r²SCAN+rVV10 run on HoGeTe3 (R-3) finished: shear modulus = 16 GPa, Young's modulus = 39 GPa
r2SCAN run on Mn6Fe7 (I4/mmm) finished: shear modulus = 58 GPa, Young's modulus = 149 GPa
r2SCAN run on orthorhombic La₂CuScS₅ (Pnma) finished: shear modulus = 40.2 GPa, Young's modulus = 104 GPa, Poisson ratio = 0.29, density = 4.74 g/cm³, hydrostatic bulk modulus = 82.2 GPa, universal anisotropy index = 0.26
r2SCAN run on La2RuIn8 (P4/mmm) finished: shear modulus = 40.2 GPa, Young's modulus = 100 GPa, Poisson ratio = 0.25, density = 7.77 g/cm³, hydrostatic bulk modulus = 65.8 GPa, universal anisotropy index = 0.01
r2SCAN run on orthorhombic La₂Au₃Al₄Si₂ (Cmmm) finished: shear modulus = 54.2 GPa, Young's modulus = 139 GPa, Poisson ratio = 0.28, density = 7.69 g/cm³, hydrostatic bulk modulus = 105 GPa, universal anisotropy index = 0.10
r2SCAN run on tetragonal Zn₄BeS₅ (I4̄m2) finished: shear modulus = 40 GPa, Young's modulus = 103 GPa
r²SCAN+rVV10 run on monoclinic Sn₂O₃ (C2/m) finished: shear modulus = 29.9 GPa, Young's modulus = 71.3 GPa, Poisson ratio = 0.19, density = 6.06 g/cm³, hydrostatic bulk modulus = 25.9 GPa, universal anisotropy index = 5.7
r2SCAN run on monoclinic Mg₃Pt₂Ga₄ (C2/m) finished: shear modulus = 41.1 GPa, Young's modulus = 108 GPa, Poisson ratio = 0.32, density = 8.16 g/cm³, hydrostatic bulk modulus = 98.3 GPa, universal anisotropy index = 1.2